According to r2SCAN, Tc₂MnTlO₈ (C2/m, #12) has a Js of 0.23 T and a spin polarisation P(EF) of -100 %. According to r2SCAN+rVV10, PdSbTe (P21/c) has an interband ε2 at 0.5 eV of 58, an interband ε2 at 0.75 eV of 31, an interband ε2 at 1 eV of 23, an interband ε2 at 1.25 eV of 22, an interband ε2 at 1.5 eV of 22 and an interband ε2 at 2 eV of 23.